- alpha-Na2UO4, at 300 K: r²SCAN a-axis lattice thermal conductivity of a single 100 nm grain 1.7 W m-1 K-1, grain-interior phonon thermal conductivity parallel to b at 100 nm grain size 1.9 W m-1 K-1, κ_L ∥ c (within one 100 nm grain) 6.8 W m-1 K-1
- NdSe2 (P21/c), at 600 K: r²SCAN+rVV10 a-axis lattice thermal conductivity of a single 100 nm grain 1.1 W m-1 K-1, grain-interior phonon thermal conductivity parallel to b at 100 nm grain size 1.2 W m-1 K-1, κ_L ∥ c (within one 100 nm grain) 1.1 W m-1 K-1
- GaGeSb (P-3m1), at 300 K: r²SCAN+rVV10 (remark: metallic, and in good metals electrons carry most of the heat; the lattice part leaves out scattering by electrons, so may be too high) a-axis lattice thermal conductivity of a single 100 nm grain 11 W m-1 K-1, grain-interior phonon thermal conductivity parallel to b at 100 nm grain size 11 W m-1 K-1, κ_L ∥ c (within one 100 nm grain) 7.0 W m-1 K-1
- Ge3O4 (Pbam), at 300 K: r²SCAN a-axis lattice thermal conductivity of a single 100 nm grain 4.0 W m-1 K-1, grain-interior phonon thermal conductivity parallel to b at 100 nm grain size 2.6 W m-1 K-1, κ_L ∥ c (within one 100 nm grain) 15 W m-1 K-1
- ZnCoON (P4/nmm), at 600 K: r²SCAN a-axis lattice thermal conductivity of a single 100 nm grain 6.8 W m-1 K-1, grain-interior phonon thermal conductivity parallel to b at 100 nm grain size 6.8 W m-1 K-1, κ_L ∥ c (within one 100 nm grain) 3.2 W m-1 K-1
- Ru2O5 (C2/m), at 300 K: r²SCAN a-axis lattice thermal conductivity of a single 100 nm grain 11 W m-1 K-1, grain-interior phonon thermal conductivity parallel to b at 100 nm grain size 20 W m-1 K-1, κ_L ∥ c (within one 100 nm grain) 17 W m-1 K-1
- TeSe2 (C2), at 300 K: r²SCAN+rVV10 a-axis lattice thermal conductivity of a single 100 nm grain 0.88 W m-1 K-1, grain-interior phonon thermal conductivity parallel to b at 100 nm grain size 1.3 W m-1 K-1, κ_L ∥ c (within one 100 nm grain) 2.8 W m-1 K-1
- YSc3O6 (P21/m), at 300 K: r²SCAN a-axis lattice thermal conductivity of a single 100 nm grain 3.6 W m-1 K-1, grain-interior phonon thermal conductivity parallel to b at 100 nm grain size 7.6 W m-1 K-1, κ_L ∥ c (within one 100 nm grain) 4.2 W m-1 K-1
- MnFeTi(PO4)3 (R3c), at 600 K: r²SCAN+U a-axis lattice thermal conductivity of a single 100 nm grain 1.7 W m-1 K-1, grain-interior phonon thermal conductivity parallel to b at 100 nm grain size 1.7 W m-1 K-1, κ_L ∥ c (within one 100 nm grain) 1.5 W m-1 K-1
- AgIn2SbTe2 (I-4m2), at 300 K: r²SCAN+rVV10 a-axis lattice thermal conductivity of a single 100 nm grain 1.7 W m-1 K-1, grain-interior phonon thermal conductivity parallel to b at 100 nm grain size 1.7 W m-1 K-1, κ_L ∥ c (within one 100 nm grain) 0.86 W m-1 K-1
- ErZnAsO (P4/nmm), at 300 K: r²SCAN a-axis lattice thermal conductivity of a single 100 nm grain 5.3 W m-1 K-1, grain-interior phonon thermal conductivity parallel to b at 100 nm grain size 5.3 W m-1 K-1, κ_L ∥ c (within one 100 nm grain) 1.3 W m-1 K-1
- TiSn2O6 (P42/mnm), at 600 K: r²SCAN a-axis lattice thermal conductivity of a single 100 nm grain 6.0 W m-1 K-1, grain-interior phonon thermal conductivity parallel to b at 100 nm grain size 6.0 W m-1 K-1, κ_L ∥ c (within one 100 nm grain) 6.6 W m-1 K-1